Crystal, Symmetry, System, Theory, Remark, Result
BiIn, P4/nmm, -1.2% biaxial strain in the (100) plane, r2SCAN meta-GGA, doubtful, DOS within ~0.2 eV of EF 0.236 states/eV per atom; Fermi velocity averaged over the Fermi surface 6.188 10⁵ m/s; E(ε) − E(0) 0.764 meV per atom
Ca2AlTaO6, Fm-3m, -, r2SCAN meta-GGA, -, lowest zone-center optical phonon frequency (negative if imaginary) -196.2 1/cm; mean electronic dielectric constant ε∞ 4.024; directionally averaged long-wavelength refractive index 2.006; birefringence (ne − no) 0.000
CsRbS2SiTe, C2/m, -, r²SCAN+rVV10, -, elastic stiffness C44 2.4 GPa; elastic stiffness C55 15.2 GPa; elastic stiffness C66 4.1 GPa; elastic stiffness C15 8.6 GPa; elastic stiffness C25 1.3 GPa; elastic stiffness C35 -4.4 GPa
Bi2ClLuO4, P4/mmm, -, r2SCAN meta-GGA, -, Δa/a (%) per 1% ΔV/V 0.17; per cent change in c-axis length for a unit-cell volume change of 1 per cent 0.65
P6/mmm YSi2(11-20)/R-3m CuGaO2(01-12), -, -, r²SCAN+rVV10 with HSE06 band edges, this method failed a lab check: a barrier's change between two metals on one substrate, ΦBn 0.539 eV; ΦBp 1.90 eV
La8CoRuPd2, P2/m, -, r2SCAN meta-GGA, -, mean atomic volume 32.7 Å³/atom
CuAl2SeTe3, P1, -, r2SCAN meta-GGA, -, lowest zone-center optical phonon frequency (negative if imaginary) 60.26 1/cm
Cl6KPaTl, P-31c, -, r²SCAN+rVV10, -, mn* parallel to the (001) plane 29 m_0; electron effective mass along the c axis 27 m_0
C2LaRu, Cmcm, -, rMS-RPBEl, -, DOS within ~0.2 eV of EF 0.567 states/eV per atom
Na2S2Se2SiZn, Fmm2, -, SCAN+rVV10, -, mean atomic volume 23.7 Å³/atom
Au6Ba12Sn, Im-3, -, r2SCAN meta-GGA, -, calculated SOC-corrected band gap 0.00 eV
Ag2F7Si, C2/c, -, r²SCAN+rVV10 shifted to the HSE06 gap, -, refractive index at 589 nm nearly normal to the ab plane 0.98; refractive index nb at 589 nm 1.40; refractive index n at 8° from [100] (λ = 589 nm) 2.07